AgBGe$_4$N$_4$ (P$\bar{4}$3m) by BLYP => volume of the conventional unit cell 331.4 Å³, number of atoms in the cell 10